B-Ta2O5 in C2/c, La on Ta's site
functional: DD-RSH-CAM
(+4/+3) transition level above the valence band: 1.20 eV
(+4/+3) transition level below the conduction band: 4.51 eV
(+3/+2) triple donor level above the valence band: 1.66 eV
(+3/+2) triple donor level below the conduction band: 4.04 eV
(+2/0) transition level above the valence band: 1.92 eV
(+2/0) transition level below the conduction band: 3.79 eV

Ca3SiO in Imma, N-on-Si substitution
functional: HSE06 hybrid DFT
(+1/0) donor level above the valence band: 0.50 eV
(+1/0) donor level below the conduction band: 0.09 eV

TaBa3NaO6 in R-3c, vacancy on the Na sublattice
functional: r2SCAN with HSE06 band edges
remark: further charges may be stable
(0/-1) acceptor level above the valence band: 0.94 eV
(0/-1) acceptor level below the conduction band: 3.98 eV

inverse perovskite SnCa3O, F-on-O substitution
functional: HSE06 hybrid DFT
(+1/0) donor level above the valence band: 0.37 eV
(+1/0) donor level below the conduction band: 0.00 eV

ZrHfO4 in Pc, pair made of a Ta-on-Hf substitution and interstitial H, alloy with ordered site occupancy
functional: r2SCAN meta-GGA
remark: some electrons of Ta_Hf–H_i(-3) may be the host's own; some electrons of Ta_Hf–H_i(-5) may be the host's own; Ta_Hf–H_i(-5) may not be converged
(-3/-5) transition level above the valence band: 4.62 eV

CuIn2PS2 in I-4m2, Ni on Cu's site
functional: r2SCAN with HSE06 band edges
(+1/0) donor level above the valence band: 0.84 eV
(+1/0) donor level below the conduction band: 0.14 eV

Pd3Rb2Se4 in Fddd, interstitial H
functional: HSE06 hybrid DFT
(+1/0) donor level above the valence band: 1.08 eV
(+1/0) donor level below the conduction band: 0.55 eV

α-BeO, F-on-O substitution
functional: DD-RSH-CAM
remark: further charges may be stable
(+1/-1) transition level above the valence band: 9.31 eV
(+1/-1) transition level below the conduction band: 2.40 eV

polar orthorhombic HfO2 in Pca21, pair made of a Sc-on-Hf substitution and a Sr-on-Hf substitution
functional: PBE0
remark: the host may rearrange around Sc_Hf–Sr_Hf(+2); the host may rearrange around Sc_Hf–Sr_Hf(+1)
(+2/+1) double donor level above the valence band: 0.75 eV

c-In2O3, pair made of a Ga-on-In substitution and a Si-on-In substitution
functional: r2SCAN meta-GGA
(+2/+1) double donor level above the valence band: 0.01 eV

tetragonal TiSrO3, La-on-Sr substitution
functional: HSE06 hybrid DFT
remark: further charges may be stable; By its imaginary polar vibration the perfect crystal would distort at 0 K, and these numbers are for the undistorted form
(+1/0) donor level above the valence band: 3.39 eV
(+1/0) donor level below the conduction band: 0.00 eV

ZnCd3Te4 in P-43m, Al-on-Zn substitution
functional: r2SCAN+rVV10 with HSE06 band edges
(+1/0) donor level above the valence band: 1.70 eV
(+1/0) donor level below the conduction band: 0.01 eV